Computed values

compound & symmetry & functional & result \\
\hline
WZrCa$_{2}$O$_{6}$ & P2$_{1}$/c, #14 & r2SCAN+U & rigidity modulus 79.4 GPa; Young's modulus 206 GPa; Poisson's ratio 0.30; crystal density 5.99 g/cm3; modulus of hydrostatic compression 170 GPa; Ranganathan–Ostoja-Starzewski anisotropy index 0.55 \\
C$_{2}$O$_{2}$F$_{6}$ & C2, #5 & r2SCAN+rVV10 & rigidity modulus 5 GPa; Young's modulus 13 GPa \\
PtSrAs$_{2}$ & Cmcm, #63 & DFT (r2SCAN) & rigidity modulus 33.0 GPa; Young's modulus 87.7 GPa; Poisson's ratio 0.33; crystal density 8.13 g/cm3; modulus of hydrostatic compression 84.6 GPa; Ranganathan–Ostoja-Starzewski anisotropy index 0.29 \\
Pt$_{7}$La$_{3}$B$_{2}$ & R$\bar{3}$m, #166 & DFT (r2SCAN) & rigidity modulus 63.8 GPa; Young's modulus 170 GPa; Poisson's ratio 0.33; crystal density 14.3 g/cm3; modulus of hydrostatic compression 167 GPa; Ranganathan–Ostoja-Starzewski anisotropy index 0.19 \\
Ti$_{4}$ScN$_{5}$ & Immm, #71 & DFT (r2SCAN) & rigidity modulus 193.8 GPa; Young's modulus 472 GPa \\
MoFeLiO$_{4}$Cl & P2$_{1}$/m, #11 & r2SCAN+U & rigidity modulus 24.7 GPa; Young's modulus 64.9 GPa; Poisson's ratio 0.31; crystal density 3.47 g/cm3; modulus of hydrostatic compression 54.8 GPa; Ranganathan–Ostoja-Starzewski anisotropy index 0.83 \\
CdSnSb2 & I-42d & r2SCAN+rVV10 & rigidity modulus 20.1 GPa; Young's modulus 52.4 GPa; Poisson's ratio 0.31; crystal density 5.73 g/cm3; modulus of hydrostatic compression 44.9 GPa; Ranganathan–Ostoja-Starzewski anisotropy index 0.70 \\
Ag$_{5}$Se$_{2}$S & Imm2, #44 & DFT (r2SCAN) & rigidity modulus 9.7 GPa; Young's modulus 27.3 GPa; Poisson's ratio 0.40; crystal density 6.91 g/cm3; modulus of hydrostatic compression 45.3 GPa; Ranganathan–Ostoja-Starzewski anisotropy index 0.84 \\
Ni2Al2Si & P3m1 & DFT (r2SCAN) & rigidity modulus 104 GPa; Young's modulus 256 GPa \\
IrMgGe & Pnma, #62 & DFT (r2SCAN) & rigidity modulus 49.9 GPa; Young's modulus 134 GPa; Poisson's ratio 0.34; crystal density 9.80 g/cm3; modulus of hydrostatic compression 141 GPa; Ranganathan–Ostoja-Starzewski anisotropy index 0.68 \\
Al$_{5}$ZnCu$_{6}$ & Immm, #71 & DFT (r2SCAN) & rigidity modulus 33.9 GPa; Young's modulus 93.9 GPa; Poisson's ratio 0.38; crystal density 6.28 g/cm3; modulus of hydrostatic compression 135 GPa; Ranganathan–Ostoja-Starzewski anisotropy index 20 \\
Rh2ZrIn & I4/mmm & DFT (r2SCAN) & rigidity modulus 75.5 GPa; Young's modulus 199 GPa; Poisson's ratio 0.32; crystal density 10.1 g/cm3; modulus of hydrostatic compression 183 GPa; Ranganathan–Ostoja-Starzewski anisotropy index 0.54 \\